DFT results

optB86b-vdW gives Cl2PbZr (#187) a theoretical electronic band gap of 0.00 eV. revPBE predicts that Co3Ni3Pt2 (#6) has a theoretical electronic band gap of 0.00 eV.